[PET-MAD-S 1.6+D3(BJ) (machine-learned potential)] Cs2SiCl5I in I4mm, No. 107: lowest optical-branch frequency at the BZ center (negative for an imaginary mode) = 46.22 cm-1
[DFT (PBEsol)] In3Sc2Sr in P4/mmm, No. 123: lowest optical-branch frequency at the BZ center (negative for an imaginary mode) = 69.65 cm-1
[r2SCAN meta-GGA] Ag2Sc3Cd in P4/mmm, No. 123: lowest optical-branch frequency at the BZ center (negative for an imaginary mode) = 75.58 cm-1
[DFT (PBEsol)] AlGa2Ir3 in P4/mmm, No. 123: lowest optical-branch frequency at the BZ center (negative for an imaginary mode) = 72.41 cm-1